NaIn (space group Fd-3m) by HSE06 + SOC -> intrinsic Seebeck coefficient at 300 K with DOS scattering 4 μV/K, intrinsic Seebeck coefficient at 600 K with DOS scattering 10 μV/K, intrinsic Seebeck coefficient at 900 K with DOS scattering 12 μV/K
orthorhombic Ba<sub>4</sub>AsPO (space group #63) by r2SCAN + SOC (remark: The undoped crystal's own electrons and holes change the coefficient by 10 μV/K or more up to 10¹⁸ per cm³ at 900 K, and the second set's often at heavier doping and lower temperature too. Those values hang on the gap, and on giving electrons and holes the same relaxation time. r2SCAN usually makes a gap too narrow. HSE06 gives these bands a gap of 1.19 eV) -> intrinsic Seebeck coefficient at 600 K with DOS scattering -646 μV/K, intrinsic Seebeck coefficient at 900 K with DOS scattering -487 μV/K
monoclinic AgAs<sub>2</sub> (space group #14) by HSE06 + SOC -> intrinsic Seebeck coefficient at 600 K with DOS scattering -191 μV/K, intrinsic Seebeck coefficient at 900 K with DOS scattering -154 μV/K
orthorhombic Ca<sub>5</sub>Ga<sub>2</sub>As<sub>6</sub> (space group #55) by HSE06 + SOC -> intrinsic Seebeck coefficient at 600 K with DOS scattering -400 μV/K, intrinsic Seebeck coefficient at 900 K with DOS scattering -230 μV/K
cubic Ga<sub>4</sub>SbAs<sub>3</sub> (space group #215) by r2SCAN + SOC (remark: The undoped crystal's own electrons and holes change the coefficient by 10 μV/K or more up to 10¹⁸ per cm³ at 600 K and up to 10¹⁹ at 900 K, and the second set's often at heavier doping and lower temperature too. Those values, of which some even have their sign reversed, hang on the gap, and on giving electrons and holes the same relaxation time. r2SCAN usually makes a gap too narrow. HSE06 gives these bands a gap of 0.69 eV) -> intrinsic Seebeck coefficient at 300 K with DOS scattering -551 μV/K, intrinsic Seebeck coefficient at 600 K with DOS scattering -264 μV/K, intrinsic Seebeck coefficient at 900 K with DOS scattering -174 μV/K
hexagonal InMo<sub>3</sub>Se<sub>3</sub> (space group #176) by HSE06 + SOC -> intrinsic Seebeck coefficient at 600 K with DOS scattering -2 μV/K, intrinsic Seebeck coefficient at 900 K with DOS scattering 1 μV/K
Zn2SnGeN4 (space group Pmn21) by r2SCAN + SOC (remark: The undoped crystal's own electrons and holes change the coefficient by 10 μV/K or more up to 10¹⁸ per cm³ at 900 K, and the second set's often at heavier doping and lower temperature too. Those values hang on the gap, and on giving electrons and holes the same relaxation time. r2SCAN usually makes a gap too narrow. HSE06 gives these bands a gap of 1.94 eV) -> intrinsic Seebeck coefficient at 600 K with DOS scattering -852 μV/K, intrinsic Seebeck coefficient at 900 K with DOS scattering -558 μV/K
hexagonal CaIn<sub>2</sub> (space group #194) by r2SCAN + SOC (remark: The undoped crystal's own electrons and holes change the coefficient by 10 μV/K or more up to 10²⁰ per cm³ at 300 K, up to 10²¹ at 600 K and up to 10²¹ at 900 K, and the second set's often at heavier doping and lower temperature too. Those values, of which some even have their sign reversed, hang on the overlap, and on giving electrons and holes the same relaxation time. r2SCAN can close a real gap. HSE06 gives these bands no gap) -> intrinsic Seebeck coefficient at 300 K with DOS scattering 4 μV/K, intrinsic Seebeck coefficient at 600 K with DOS scattering 3 μV/K, intrinsic Seebeck coefficient at 900 K with DOS scattering 2 μV/K
monoclinic Zn<sub>4</sub>(P<sub>2</sub>S<sub>6</sub>)<sub>3</sub> (space group #12) by r2SCAN + SOC -> intrinsic Seebeck coefficient at 900 K with DOS scattering 466 μV/K
LaB2C2 (space group P4/mbm) by r2SCAN + SOC (remark: The undoped crystal's own electrons and holes change the coefficient by 10 μV/K or more up to 10²¹ per cm³ at 300 K, up to 10²¹ at 600 K and up to 10²¹ at 900 K, and the second set's often at heavier doping and lower temperature too. Those values, of which some even have their sign reversed, hang on the overlap, and on giving electrons and holes the same relaxation time. r2SCAN can close a real gap) -> intrinsic Seebeck coefficient at 300 K with DOS scattering 2 μV/K, intrinsic Seebeck coefficient at 600 K with DOS scattering 3 μV/K, intrinsic Seebeck coefficient at 900 K with DOS scattering 3 μV/K
monoclinic Na<sub>5</sub>GaGe<sub>2</sub> (space group #11) by HSE06 + SOC -> intrinsic Seebeck coefficient at 300 K with DOS scattering -617 μV/K, intrinsic Seebeck coefficient at 600 K with DOS scattering -304 μV/K, intrinsic Seebeck coefficient at 900 K with DOS scattering -210 μV/K
trigonal Sn<sub>2</sub>As<sub>2</sub>Te<sub>5</sub> (space group #164) by r2SCAN + SOC (remark: The undoped crystal's own electrons and holes change the coefficient by 10 μV/K or more up to 10¹⁹ per cm³ at 300 K, up to 10²⁰ at 600 K and up to 10²⁰ at 900 K, and the second set's often at heavier doping and lower temperature too. Those values hang on the gap, and on giving electrons and holes the same relaxation time. r2SCAN usually makes a gap too narrow) -> intrinsic Seebeck coefficient at 600 K with DOS scattering 35 μV/K, intrinsic Seebeck coefficient at 900 K with DOS scattering 26 μV/K
monoclinic BiSb<sub>3</sub>Te<sub>6</sub> (space group #8) by r2SCAN + SOC (remark: The undoped crystal's own electrons and holes change the coefficient by 10 μV/K or more up to 10¹⁸ per cm³ at 300 K, up to 10¹⁹ at 600 K and up to 10²⁰ at 900 K, and the second set's often at heavier doping and lower temperature too. Those values hang on the gap, and on giving electrons and holes the same relaxation time. r2SCAN usually makes a gap too narrow. HSE06 gives these bands a gap of 0.12 eV) -> intrinsic Seebeck coefficient at 300 K with DOS scattering -58 μV/K, intrinsic Seebeck coefficient at 600 K with DOS scattering -64 μV/K, intrinsic Seebeck coefficient at 900 K with DOS scattering -62 μV/K
triclinic BaAg<sub>2</sub>SnSeS<sub>3</sub> (space group #1) by HSE06 + SOC -> intrinsic Seebeck coefficient at 600 K with DOS scattering -463 μV/K, intrinsic Seebeck coefficient at 900 K with DOS scattering -294 μV/K
monoclinic SnSe<sub>5</sub> (space group #12) by HSE06 + SOC -> intrinsic Seebeck coefficient at 600 K with DOS scattering -575 μV/K, intrinsic Seebeck coefficient at 900 K with DOS scattering -406 μV/K
tetragonal Cu<sub>2</sub>WSe<sub>4</sub> (space group #111) by r2SCAN + SOC (remark: The undoped crystal's own electrons and holes change the coefficient by 10 μV/K or more up to 10¹⁸ per cm³ at 900 K, and the second set's often at heavier doping and lower temperature too. Those values hang on the gap, and on giving electrons and holes the same relaxation time. r2SCAN usually makes a gap too narrow. HSE06 gives these bands a gap of 1.59 eV) -> intrinsic Seebeck coefficient at 600 K with DOS scattering -164 μV/K, intrinsic Seebeck coefficient at 900 K with DOS scattering -140 μV/K